Crystal & Symmetry & Method & Result \\
\hline
tantalum pentoxide & Cmmm, orthorhombic & PET-MAD-S 1.6 (machine-learned potential) & unit cell volume (Z = 2) 193.0 Å³; volume per atom 13.79 Å³ \\
Sr$_{4}$Sb$_{2}$O & I4mm, tetragonal & SG4 & cell volume 419.3 Å³; number of atoms in the cell 14 \\
CdGa4Sb4Se & R3m & r2SCAN+rVV10 & volume of the conventional unit cell (hexagonal axes) 853.5 Å³; number of formula units Z 3 \\
Cs$_{2}$CoH$_{5}$ (cesium cobalt hydride) & Fmm2, orthorhombic & r²SCAN & unit cell volume (Z = 4) 691.2 Å³ \\